First-principles data

## FRhS (space group P3m1), S vacancy
HSE06 hybrid DFT results
remark: further charges may be stable
transition level above valence band (0/-1): 0.66 eV
transition level below conduction band (0/-1): 1.39 eV
transition level above valence band (-1/-2): 1.88 eV
transition level below conduction band (-1/-2): 0.17 eV

## ferroelectric orthorhombic HfO2, Al dopant on a Hf site neighboring a La dopant on a Hf site
r2SCAN meta-GGA results
remark: the host may rearrange around Al_Hf–La_Hf(0)
transition level above valence band (0/-2): 0.76 eV